Compound, Symmetry, Case, Theory, Remark, Result
Rb2Se3O7, "P-1, No. 2", -, r²SCAN, -, energy above hull 0.0 meV/atom; cohesive energy 3.60 eV/atom; density 3.73 g/cm³
β-Ti2Se, -, at T = 600 K, r²SCAN, "metallic, and in good metals electrons carry most of the heat; the lattice part leaves out scattering by electrons, so may be too high", lattice thermal conductivity (a) 3.0 W/(m K); lattice thermal conductivity (b) 5.5 W/(m K); lattice thermal conductivity (c) 3.7 W/(m K)